We ran HSE06 on ferroelectric orthorhombic HfO2 and found that its net magnetic moment μ is 0.00 μB/atom.
When NaYPdSn [F-43m, #216] is calculated with r2SCAN, the net magnetic moment μ is 0.00 μB/atom.
We ran r2SCAN on BaAu3Ge [P4/nmm] and found that its net magnetic moment μ is 0.00 μB/atom.
We ran r2SCAN on KLaSe2 [R-3m, #166] and found that its net magnetic moment μ is 0.00 μB/atom.
When BaPdO2 [Cmcm] is calculated with r2SCAN, the net magnetic moment μ is 0.00 μB/atom.
We ran PBE on KMn2O4 [C2/m, #12] and found that its net magnetic moment μ is 0.04 μB/atom.
We ran PBE on TaO(AsO4) [P4/n, #85] and found that its net magnetic moment μ is 0.00 μB/atom.
When Ni2H [R-3m, #166] is calculated with r2SCAN (remark: the magnetic order is undecided), the net magnetic moment μ is 0.11 μB/atom.
When CsMgH3 [R-3m, #166] is calculated with r2SCAN, the net magnetic moment μ is 0.00 μB/atom.
When Na6MnCl8 [Fm-3m] is calculated with r2SCAN+U (remark: the magnetic order is undecided), the net magnetic moment μ is 0.00 μB/atom.
We ran r2SCAN on K2ZnO2 [I4/mmm, #139] and found that its net magnetic moment μ is 0.00 μB/atom.
When NaTl2Bi [F-43m, #216] is calculated with r2SCAN, the net magnetic moment μ is 0.00 μB/atom.
When BaPa2O6 [P-62m] is calculated with r2SCAN, the net magnetic moment μ is 0.00 μB/atom.
We ran r2SCAN+rVV10 on BaMn2Sn2 [I4/mmm, #139] and found that its net magnetic moment μ is 0.00 μB/atom.
When Ca3Mg2Si2B12 [I4/mmm, #139] is calculated with r2SCAN, the net magnetic moment μ is 0.00 μB/atom.
We ran r2SCAN+rVV10 on IrSbS [Pca2_1, #29] and found that its net magnetic moment μ is 0.00 μB/atom.
We ran PBE on TiNiGa [P-62m, #189] and found that its net magnetic moment μ is 0.00 μB/atom.
When Li4CaBi2 [R-3m, #166] is calculated with r2SCAN, the net magnetic moment μ is 0.00 μB/atom.
We ran r2SCAN+rVV10 on WO3N2H4 [P3_221, #154] and found that its net magnetic moment μ is 0.00 μB/atom.
We ran r2SCAN on Na3YbF6 [R-3, #148] and found that its net magnetic moment μ is 0.10 μB/atom.
We ran r2SCAN on ZrGe [Fm-3m, #225] and found that its net magnetic moment μ is 0.00 μB/atom.
We ran r2SCAN+rVV10 on Lu2SF4 [R-3m, #166] and found that its net magnetic moment μ is 0.00 μB/atom.
When Th2N2Te [P-3m1, #164] is calculated with r2SCAN, the net magnetic moment μ is 0.00 μB/atom.
We ran r2SCAN on Hf4Ta3N8 [R-3m] and found that its net magnetic moment μ is 0.00 μB/atom.